DFT results

Crystal	Symmetry	System	Method	Result
Ba$_{2}$CuSi$_{2}$O$_{7}$	P-42$_{1}$m	O 1s XPS peak, reference: IrO2, in space group 136	r2SCAN	BE relative to the VBM 529.15 eV; XPS binding energy shift -0.85 eV; core-level binding energy shift due to initial-state effects -3.09 eV; BE shift due to core-hole screening 2.24 eV
2H-CuAlO2	P63/mmc	Al 2p3/2 core level	HSE06	BE relative to the VBM 72.70 eV
Zn2Ge3O8	P4332	Ge 3d core level, reference: germanium, in space group 227	r2SCAN	BE relative to the VBM 28.70 eV; XPS binding energy shift -0.66 eV; core-level binding energy shift due to initial-state effects -1.65 eV; BE shift due to core-hole screening 0.99 eV
Bi$_{2}$MoO$_{6}$	Pca2$_{1}$	Mo 3d XPS peak, reference: molybdenum, in space group 229	r2SCAN	BE relative to the VBM 230.19 eV; XPS binding energy shift 2.29 eV; core-level binding energy shift due to initial-state effects 0.91 eV; BE shift due to core-hole screening 1.38 eV